First-principles data

When the strontium bismuth oxide Sr₆Bi₂O₁₁ (P1) is calculated with DFT-r2SCAN, the largest shear thickness coupling k2 is 0.3 %, the largest clamped film e31f is 0.18 C/m² and the largest harvesting figure is 0.27 GPa.
When HfTiO₄ (hafnium titanate) (P2₁2₁2) is calculated with DFT-r2SCAN, the largest shear thickness coupling k2 is 0.3 %, the largest clamped film e31f is 0.54 C/m² and the largest harvesting figure is 1.1 GPa.
We ran r2SCAN and PBEsol+U on V4SiTe4S4 (F-43m) and found that its largest shear thickness coupling k2 is 0.0 %, its largest clamped film e31f is 0.03 C/m² and its largest harvesting figure is 0.01 GPa.
When the barium titanium oxide Ba₂Ti₁₁O₂₄ (P1) is calculated with DFT-r2SCAN, the largest shear thickness coupling k2 is 1.7 %, the largest clamped film e31f is 0.98 C/m² and the largest harvesting figure is 2.9 GPa.